When Al1 Ho1 Ir1 (Pnma, #62) is calculated with DFT (PBE) (remark: 4f moments left out), the magnetic moment per formula unit is 0.00 μB.
When CdCr2S4 thiospinel is calculated with HSE03, the magnetic moment per formula unit is 6.00 μB.
When Gd1 Pt1 (Pnma, #62) is calculated with revPBE+D3 (remark: in its own antiferromagnetic order), the net moment is 0.00 μB/formula unit.
When betaII-Li3VO4 is calculated with DFT (r2SCAN), the magnetic moment per formula unit is 0.00 μB.
We ran r2SCAN+rVV10 on Au2 Mo1 Pd2 Te5 (P4/mmm, #123) and found that its total magnetic moment is 2.06 μB per formula unit.
We ran DFT (r2SCAN) on HoIr (Pm-3m) (remark: 4f moments left out; the magnetic order is undecided) and found that its total magnetic moment is 0.00 μB per formula unit.
We ran r2SCAN+rVV10 on MgHgTe2 (I-42d) and found that its total magnetic moment is 0.00 μB/formula unit.
When Si(BF4)2F2 (I-4m2) is calculated with DFT (r2SCAN), the magnetic moment is 0.00 μB/formula unit.
When tetragonal Nb4N3 is calculated with DFT (r2SCAN), the total magnetic moment is 0.00 μB/formula unit.
We ran r2SCAN+rVV10 on Bi5 Ni1 Rh4 (Cmmm, #65) (remark: the magnetic order is undecided) and found that its magnetic moment is 0.2 μB per formula unit.
When Cu19Sn20I (P-3m1) is calculated with r2SCAN+rVV10, the magnetic moment per formula unit is 0.00 μB.
When Li2 Mg3 P4 Sn1 (P-3m1, #164) is calculated with DFT (r2SCAN), the magnetic moment is 0.00 μB/formula unit.
We ran LDA+U on Br1 Cl1 H4 Mn1 O2 (Cm, #8) (remark: another spin order may be lower) and found that its net moment is 5.00 μB per formula unit.
When Cs1 N6 V1 W2 (I41/a, #88) is calculated with DFT (r2SCAN), the magnetic moment is 0.00 μB per formula unit.
We ran hybrid DFT (HSE06) on Na2US3 (C2/m) and found that its net moment is 2.00 μB/formula unit.
When H6 N1 P1 S2 (Cmme, #67) is calculated with r2SCAN+D4, the magnetic moment is 0.00 μB per formula unit.
We ran PBEsol+SOC on C2 N2 Ni1 S1 Se1 (Cm, #8) (remark: another spin order may be lower) and found that its net magnetic moment per formula unit is 2.00 μB.
When Cr2 I1 Li1 O6 (R3, #146) is calculated with BEEF-vdW, the net magnetic moment per formula unit is 0.00 μB.
When Ni2 Si2 Ti1 V1 (P21/m, #11) is calculated with DFT (r2SCAN), the total spin moment is 0.00 μB per formula unit.
We ran DFT (r2SCAN) on B1 Li1 (P63/mmc, #194) and found that its magnetic moment is 0.00 μB/formula unit.
When Fe1 La2 Mn1 Si2 (P-4m2, #115) is calculated with revTPSS, the magnetic moment is 2.10 μB per formula unit.
We ran DFT (r2SCAN) on Be1 Cu8 Pt12 (C2/m, #12) and found that its net magnetic moment is 0.00 μB/formula unit.
We ran DFT (r2SCAN) on N4 Si1 Zr2 (Cmce, #64) and found that its net moment per formula unit is 0.00 μB.
When Mn3 N1 Sn1 (Pm-3m, #221) is calculated with DFT (PBEsol) (remark: other calculations of this phase find no net moment), the total spin moment per formula unit is 2.57 μB.